WC run on NbAl3 (space group Pm-3m) finished: formation energy = -0.27 eV per atom [experiment: NbAl3 (I4/mmm): formation enthalpy = -28.4 kcal/mol (298 K)]
BLYP run on Sn₂SiGeO₈ (space group I4̄m2, tetragonal) finished: formation energy = -1.68 eV per atom